Simulation summary

Crystal	Symmetry	Method	Remark	Result
Tl<sub>2</sub>CeP<sub>2</sub>S<sub>7</sub>	P2<sub>1</sub>/c	PBE+D3	D3 may have made this false	unit cell volume 1208 Å³; number of formula units Z 4
K<sub>2</sub>PdHg<sub>2</sub>Cl<sub>8</sub> (potassium palladium mercury chloride)	C2/m	hybrid DFT (HSE06)	-	cell volume 762.6 Å³; number of atoms in the cell 26
Al<sub>3</sub>C<sub>2</sub>N	P6<sub>3</sub>/mmc	DFT (r2SCAN)	-	cell volume 522.2 Å³; number of atoms in the cell 48
Ir<sub>2</sub>Cu<sub>3</sub> intermetallic	C2/m	DFT (LDA)	-	conventional cell volume (10 atoms) 123.7 Å³
Na3WO4Cl	P4/nmm	r2SCAN+rVV10	-	volume of the conventional unit cell (Z = 2) 290.0 Å³; volume per atom 16.11 Å³
EuO	Fm-3m	AM05	-	unit-cell volume 123.0 Å³; number of formula units Z 4
AgIn<sub>5</sub>Se<sub>4</sub>S<sub>4</sub>	P-42m	r2SCAN+rVV10	-	volume of the unit cell (Z = 1) 374.5 Å³
CsSrBr3	P1	DFT (LDA)	-	cell volume 193.1 Å³; number of formula units Z 1; volume per atom 38.62 Å³
Sr<sub>2</sub>Rh<sub>2</sub>Ir intermetallic	Immm	DFT (r2SCAN)	-	unit cell volume 224.0 Å³; number of formula units Z 2
MnRh4Al3	I4/mmm	DFT (r2SCAN)	-	conventional cell volume (16 atoms) 214.4 Å³; volume per atom 13.40 Å³
In<sub>2</sub>GaAl<sub>2</sub>N<sub>5</sub> (indium gallium aluminum nitride)	I-4m2	DFT (r2SCAN)	-	cell volume 250.6 Å³; number of atoms in the cell 20
AlB<sub>4</sub>N<sub>5</sub>	I-4	MS-PBEl	-	unit cell volume (Z = 2) 135.4 Å³
Li<sub>5</sub>TaO<sub>5</sub> (lithium tantalum oxide)	C2/m	DFT (r2SCAN)	-	conventional cell volume (22 atoms) 213.2 Å³
AlPO<sub>4</sub>	C222	hybrid DFT (HSE06)	-	volume of the conventional unit cell 3260 Å³; number of atoms in the cell 144; volume per atom 22.64 Å³
Nb<sub>3</sub>Au<sub>2</sub> intermetallic	I4/mmm	MACE-MPA-0 (machine-learned potential)	-	volume of the conventional unit cell (10 atoms) 179.0 Å³
HfSn2GeO8	Pmmm	DFT (r2SCAN)	-	unit cell volume 138.6 Å³; number of formula units Z 1
Al<sub>2</sub>B<sub>2</sub>N<sub>3</sub>P	Amm2	DFT-PBEsol	-	volume of the unit cell 158.1 Å³; number of atoms in the cell 16
Sr<sub>2</sub>PtSn<sub>6</sub> intermetallic	P-3m1	r2SCAN+SOC	-	unit cell volume 242.6 Å³; number of formula units Z 1
Ta<sub>2</sub>WAl intermetallic	P4/mmm	PET-MAD-S 1.6 (machine-learned potential)	-	unit cell volume 66.63 Å³; number of formula units Z 1
CsRb<sub>2</sub>Ag<sub>3</sub>BiSb	R3m	DFT-PBEsol	-	unit cell volume (hexagonal axes, Z = 3) 811.9 Å³; volume per atom 33.83 Å³
LiS<sub>8</sub> (lithium sulfide)	C2	SCAN+rVV10	-	cell volume V (18 atoms) 377.2 Å³
BaCo<sub>2</sub>As<sub>2</sub>O<sub>8</sub>	R-3	DFT-PBE	-	unit-cell volume (hexagonal axes, 39 atoms) 531.3 Å³
MnP<sub>2</sub>FeO<sub>6</sub>	R3	SevenNet-l3i5 (machine-learned potential)	-	unit-cell volume (hexagonal axes) 520.8 Å³; number of formula units Z 3
rock-salt CuO	-	DFT-PBEsol	-	volume of the conventional unit cell 72.95 Å³; number of atoms in the cell 8